First-principles data

Calculations on Ir$_7$Pd$_2$ (space group P$\bar{3}$1m) with PET-OMat-S (machine-learned potential) (remark: without LO-TO splitting) yield a highest optical phonon frequency at Γ of 197 1/cm.
Calculations on Ru$_5$RhCo$_{10}$ (space group C222) with DFT (r2SCAN) (remark: doubtful: it includes the strain energy of another functional's geometry) yield a formation energy per atom of 0.20 eV per atom.
Calculations on NbW4Mo (space group C2/m) (at 4 GPa) with hybrid DFT (HSE06) yield a lowest q = 0 optical phonon frequency ν$_{opt}$ (minus sign if imaginary) of 159.5 1/cm.
Calculations on electrons in Y4MgSe7 (space group Cm) with HSE06 + SOC yield a thermopower at 900 K for a doping level of 1e+18 cm⁻³ of -575 μV K⁻¹, a thermopower at 900 K for a doping level of 1e+19 cm⁻³ of -377 μV K⁻¹ and a thermopower at 900 K for a doping level of 1e+20 cm⁻³ of -184 μV K⁻¹.
Calculations on SrLa$_2$Co (space group R$\bar{3}$m) with DFT (r2SCAN) yield an interband ε$_2$ at 0.5 eV of 55, an interband ε$_2$ at 0.75 eV of 52, an interband ε$_2$ at 1 eV of 38, an interband ε$_2$ at 1.25 eV of 27, an interband ε$_2$ at 1.5 eV of 18 and an interband ε$_2$ at 2 eV of 14.
Calculations on Ca2PtRhF8 (space group C2/m) with hybrid DFT (HSE06) yield a mean atomic volume of 14.8 A^3/atom.
Calculations on PdPt$_9$Ga$_2$ (space group P4/mmm) with DFT (r2SCAN) yield a CIE L* of 84, an a* value of -1, a CIELAB b* of 4 and a C* value in CIELAB color space of 4.
With r2SCAN with HSE06's shift, we obtain for non-crystalline Si$_{0.84}$B$_{0.16}$O$_{1.373}$N$_{0.365}$ (remark: a learned potential made the glass) a calculated Tauc gap energy E$_T$ of 5.793 eV and a refractive index at 633 nm of 1.551.